[DFT-r2SCAN] Cs3(NH3)4F3 in I-43d: quadrupole coupling size (N) = 3.42 MHz, highest NQR line (N) = 2.57 MHz, field gradient Vzz (H) = 3.19 ×10²¹ V/m², field gradient's asymmetry (H) = 0.13, quadrupole coupling size (H) = 0.220 MHz, highest NQR line (H) = 0.172 MHz
[DFT-r2SCAN] Bi2RuZr4 in I4/mcm: quadrupole coupling size (Ru) = 27.9 MHz, highest NQR line (Ru) = 8.36 MHz, field gradient Vzz (Bi) = 25.1 ×10²¹ V/m², field gradient's asymmetry (Bi) = 0.31, quadrupole coupling size (Bi) = 256 MHz, highest NQR line (Bi) = 42.3 MHz
[DFT-r2SCAN] Fe2SrOS2 in Pmmn: quadrupole coupling size (S) = 5.76 MHz, highest NQR line (S) = 3.04 MHz
[r²SCAN+U] InMgCeBr6 in P-31c: quadrupole coupling size (In) = 12.5 MHz, highest NQR line (In) = 2.09 MHz, field gradient Vzz (Br) = -10.8 ×10²¹ V/m², field gradient's asymmetry (Br) = 0.51, quadrupole coupling size (Br) = 80.4 MHz, highest NQR line (Br) = 41.9 MHz